Within r2SCAN+rVV10, Pmmn Cu3Sn(100) on an I4/mmm TiAl3(101) substrate is found to have a work per unit area to separate the interface into two free surfaces of 2.92 J/m^2, a shortest film–substrate distance of 2.42 Å and a work function difference (Cu3Sn minus TiAl3) of 0.24 eV.

Within r2SCAN+rVV10, FrPaZrTe5 in Pmma is found to have an electronic DOS at the Fermi energy of 0.19 per eV per atom.